Computed values

According to r2SCAN+rVV10, Br3H6N2Sc (No. 2) has an electron effective mass at 3° from the a axis of 2.0 m_e and an electron effective mass m* along a direction tilted 16° from the reciprocal axis b* of 6.1 m_e. According to DFT-r2SCAN, BGaH3NaO10P2 (No. 15) has an electron mass 4° off the c-axis of 0.46 m_e, a b-axis electron effective mass of 0.48 m_e and an effective mass of electrons at an angle of 4° to the normal of the (100) plane of 0.67 m_e. At the DFT-r2SCAN level, F6Fr2GaNa (No. 166) shows an electron effective mass in the ab plane of 0.43 m_e and an electron effective mass along c of 0.42 m_e. According to r2SCAN+U, AgF6NiRu (No. 163) has an electron effective mass in the ab plane of 22 m_e. At the r2SCAN+rVV10 level, C24H20BRb (I-42m) shows an electron effective mass in the ab plane of 3.6 m_e and an electron effective mass along c of 2.4 m_e. According to r2SCAN+rVV10, K2Cu2NpSe4 (C2/m) has a b-axis electron effective mass of 2.9 m_e and an electron effective mass at 2° from the a axis of 33 m_e. At the DFT-r2SCAN level, O24P6SbV3 (No. 1) shows an effective electron mass at 7° to the [01−1] direction of 12 m_e and an effective mass of electrons at an angle of 11° to the normal of the (100) plane of 42 m_e. According to r2SCAN+rVV10, Ag2Rb2Te4Th (No. 12) has a b-axis electron effective mass of 0.42 m_e, an electron mass 2° off the c-axis of 0.51 m_e and an effective mass of electrons at an angle of 2° to the normal of the (100) plane of 3.0 m_e. According to DFT-r2SCAN, BaSF6 (C2) has an electron effective mass at 21° from the normal to the ab plane of 1.5 m_e, a b-axis electron effective mass of 2.2 m_e and an effective electron mass at 15° to the [10−1] direction of 8.8 m_e. At the r2SCAN+rVV10 level, AuBrF2 (C2/m) shows a b-axis electron effective mass of 0.55 m_e, an effective electron mass at 25° to the [101] direction of 0.59 m_e and an effective electron mass at 3° to the [10−1] direction of 15 m_e. According to r2SCAN+U, FeMn2NbO6 (No. 146) has an electron effective mass in the ab plane of 23 m_e. According to r2SCAN+rVV10, C4H10HgS2 (C2/c) has a b-axis electron effective mass of 2.6 m_e, an electron effective mass at 11° from the a axis of 3.1 m_e and an electron effective mass at 11° from the normal to the ab plane of 4.9 m_e. According to r2SCAN+rVV10, YCuTe2 (P-421m) has an electron effective mass in the ab plane of 0.66 m_e and an electron effective mass along c of 0.43 m_e. At the r2SCAN+rVV10 level, Rb3PrAc2Se6 (C2/m) shows a b-axis electron effective mass of 0.46 m_e, an electron effective mass at 9° from the normal to the ab plane of 0.59 m_e and an electron effective mass at 9° from the a axis of 0.76 m_e. According to r2SCAN+rVV10, C10H4S4 (No. 20) has an electron effective mass along c of 5.2 m_e, an electron effective mass m_e* along the a direction of 9.2 m_e and a b-axis electron effective mass of 14 m_e. At the r2SCAN+rVV10 level, C6H10N8S2 (No. 15) shows an effective electron mass at 22° to the [10−1] direction of 2.8 m_e, a b-axis electron effective mass of 6.0 m_e and an effective electron mass at 17° to the [101] direction of 11 m_e. At the r2SCAN+rVV10 level, RbPSe6 (Pca21) shows a b-axis electron effective mass of 2.2 m_e, an electron effective mass m_e* along the a direction of 3.2 m_e and an electron effective mass along c of 3.8 m_e. At the r2SCAN+rVV10 level, C18H10N4 (No. 15) shows an electron effective mass along c of 1.7 m_e, a b-axis electron effective mass of 2.6 m_e and an effective mass of electrons normal to the (100) plane of 21 m_e. According to DFT-r2SCAN, CaHfO7Ti2 (No. 2) has an effective mass of electrons at an angle of 6° to the normal of the (100) plane of 4.5 m_e and a b-axis electron effective mass of 6.2 m_e. According to r2SCAN+U, Fr2MnF5 (P4/mmm) has an electron effective mass in the ab plane of 7.2 m_e. According to r2SCAN+rVV10, BaIn2SnBr6 (R3) has an electron effective mass in the ab plane of 2.3 m_e and an electron effective mass along c of 0.60 m_e. At the DFT-r2SCAN level, Cs3NpF6 (C2/m) shows an effective mass of electrons at an angle of 9° to the normal of the (100) plane of 0.46 m_e, a b-axis electron effective mass of 0.50 m_e and an electron mass 9° off the c-axis of 0.56 m_e. According to r2SCAN+rVV10, HgI2O2Ra2 (No. 12) has an effective electron mass at 12° to the [10−1] direction of 0.38 m_e, an effective electron mass at 11° to the [101] direction of 0.39 m_e and a b-axis electron effective mass of 0.44 m_e. At the r2SCAN+rVV10 level, As4Li4Ra3 (No. 71) shows a b-axis electron effective mass of 0.19 m_e, an electron effective mass m_e* along the a direction of 0.52 m_e and an electron effective mass along c of 12 m_e. At the r2SCAN+U+rVV10 level, Cl6CsLiV (No. 149) shows an electron effective mass in the ab plane of 16 m_e and an electron effective mass along c of 21 m_e. According to r2SCAN+rVV10, PbRb2S8U3 (No. 160) has an electron effective mass in the ab plane of 2.2 m_e. At the r2SCAN+rVV10 level, PaPu3Se8Tl3 (No. 166) shows an electron effective mass in the ab plane of 22 m_e. According to r2SCAN+rVV10, vanadium pentoxide (V2O5) (No. 62) has a b-axis electron effective mass of 1.4 m_e, an electron effective mass along c of 16 m_e and an electron effective mass m_e* along the a direction of 27 m_e. According to r2SCAN+rVV10, C5H10N2O (No. 9) has an electron effective mass along c of 1.9 m_e, a b-axis electron effective mass of 5.4 m_e and an effective mass of electrons normal to the (100) plane of 6.1 m_e. At the DFT-r2SCAN level, strontium hexafluorozirconate (SrZrF6) (No. 166) shows an electron effective mass in the ab plane of 9.7 m_e and an electron effective mass along c of 9.3 m_e. At the r2SCAN+rVV10 level, BiCs2LaSe4 (No. 10) shows a b-axis electron effective mass of 0.18 m_e, an effective electron mass at 19° to the [101] direction of 0.60 m_e and an effective electron mass at 11° to the [10−1] direction of 1.5 m_e. At the DFT-r2SCAN level, Rb3GaO3 (C2/m) shows an effective electron mass at 10° to the [101] direction of 0.37 m_e, a b-axis electron effective mass of 0.38 m_e and an effective electron mass at 5° to the [10−1] direction of 0.45 m_e.